DFT results

formula & symmetry & method & E(VB) − E(VB−1) [eV] \\
\hline
trigonal TiAgTlBr6 & P312 & r2SCAN+rVV10 & 0.34 \\
monoclinic Hg2K2TeO6 & C2/m & r2SCAN & 0.41 \\
triclinic C18H32N8O6PtS4 & P-1 & r2SCAN+rVV10 & 0.01 \\
rhombohedral PrSI & R-3m & r2SCAN+rVV10 & 0.51 \\